{"compound": "Na2SiTeO6", "space_group": "R3", "method": "r²SCAN", "convex hull distance ΔE_hull [meV atom⁻¹]": 24, "E_coh [eV atom⁻¹]": 4.59, "theoretical density [g/cm3]": 4.35, "formation energy per atom including spin-orbit coupling [eV atom⁻¹]": -1.966}
{"compound": "MgCa2Sb2", "space_group": "Cmc21", "method": "r²SCAN+rVV10", "convex hull distance ΔE_hull [meV atom⁻¹]": 0.0, "E_coh [eV atom⁻¹]": 3.43, "theoretical density [g/cm3]": 3.90, "formation energy per atom including spin-orbit coupling [eV atom⁻¹]": -1.065}
{"compound": "CuAs2F12", "space_group": "P-1", "method": "r²SCAN+U+rVV10", "convex hull distance ΔE_hull [meV atom⁻¹]": 0.0, "theoretical density [g/cm3]": 4.19}
{"compound": "GaSrCsSe3", "space_group": "Cmcm", "method": "r²SCAN+rVV10", "convex hull distance ΔE_hull [meV atom⁻¹]": 71, "E_coh [eV atom⁻¹]": 3.82, "theoretical density [g/cm3]": 4.40}
{"compound": "Al2SrSb2", "space_group": "R-3m", "method": "r²SCAN+rVV10", "convex hull distance ΔE_hull [meV atom⁻¹]": 36, "E_coh [eV atom⁻¹]": 3.57, "theoretical density [g/cm3]": 4.29, "formation energy per atom including spin-orbit coupling [eV atom⁻¹]": -0.562}
{"compound": "Rb2ZnBiH", "space_group": "P21/m", "method": "r²SCAN+rVV10", "convex hull distance ΔE_hull [meV atom⁻¹]": 27, "E_coh [eV atom⁻¹]": 2.01, "theoretical density [g/cm3]": 4.55, "formation energy per atom including spin-orbit coupling [eV atom⁻¹]": -0.352}
{"compound": "C12H10Br2Te", "space_group": "I41", "method": "r²SCAN+rVV10", "convex hull distance ΔE_hull [meV atom⁻¹]": 165, "E_coh [eV atom⁻¹]": 4.86, "theoretical density [g/cm3]": 2.41, "formation energy per atom including spin-orbit coupling [eV atom⁻¹]": -0.003}
{"compound": "AuPt2Ba6N", "space_group": "R3", "method": "r²SCAN", "convex hull distance ΔE_hull [meV atom⁻¹]": 78, "E_coh [eV atom⁻¹]": 3.83, "theoretical density [g/cm3]": 6.44, "formation energy per atom including spin-orbit coupling [eV atom⁻¹]": -0.619}
{"compound": "YPm3Tl4S8", "space_group": "R-3m", "method": "r²SCAN+rVV10", "remark": "4f levels left out", "convex hull distance ΔE_hull [meV atom⁻¹]": 2, "theoretical density [g/cm3]": 6.17, "formation energy per atom including spin-orbit coupling [eV atom⁻¹]": -1.669}
{"compound": "KTlH2F4", "space_group": "I422", "method": "r²SCAN", "convex hull distance ΔE_hull [meV atom⁻¹]": 7, "E_coh [eV atom⁻¹]": 3.51, "theoretical density [g/cm3]": 4.62, "formation energy per atom including spin-orbit coupling [eV atom⁻¹]": -2.096}
{"compound": "C20H36N6NiS2", "space_group": "P-1", "method": "r²SCAN+rVV10", "convex hull distance ΔE_hull [meV atom⁻¹]": 119, "E_coh [eV atom⁻¹]": 4.41, "theoretical density [g/cm3]": 1.48}
{"compound": "EuLiFr2Cl6", "space_group": "Fm-3m", "method": "r²SCAN+rVV10", "convex hull distance ΔE_hull [meV atom⁻¹]": 0.0, "theoretical density [g/cm3]": 4.65, "formation energy per atom including spin-orbit coupling [eV atom⁻¹]": -2.355}
{"compound": "RhAc4LiO8", "space_group": "Cmmm", "method": "r²SCAN", "convex hull distance ΔE_hull [meV atom⁻¹]": 13, "E_coh [eV atom⁻¹]": 6.10, "theoretical density [g/cm3]": 8.43, "formation energy per atom including spin-orbit coupling [eV atom⁻¹]": -2.966}
{"compound": "HfU3K4S8", "space_group": "R-3m", "method": "r²SCAN+rVV10", "convex hull distance ΔE_hull [meV atom⁻¹]": 28, "E_coh [eV atom⁻¹]": 5.05, "theoretical density [g/cm3]": 5.38, "formation energy per atom including spin-orbit coupling [eV atom⁻¹]": -1.726}
{"compound": "TiAg8Se6", "space_group": "Pmn21", "method": "r²SCAN", "convex hull distance ΔE_hull [meV atom⁻¹]": 10, "E_coh [eV atom⁻¹]": 3.21, "theoretical density [g/cm3]": 6.81}
{"compound": "MoCuO4", "space_group": "P-1", "method": "r²SCAN", "convex hull distance ΔE_hull [meV atom⁻¹]": 16, "E_coh [eV atom⁻¹]": 5.11, "theoretical density [g/cm3]": 4.84}